Formula & Functional & Result \\
\hline
tetragonal TlInTe2(110)/tetragonal LuVO4(100) & r2SCAN+rVV10 & interface separation energy 0.34 J/m2; minimum atom–atom distance between film and substrate 2.78 Å; interface dipole barrier -0.32 eV \\
bcc K(100)/orthorhombic TiSi(110) & r2SCAN+rVV10 & interface separation energy 0.874 J/m2; minimum atom–atom distance between film and substrate 3.19 Å; contact potential difference Φ(K) − Φ(TiSi) -1.88 eV \\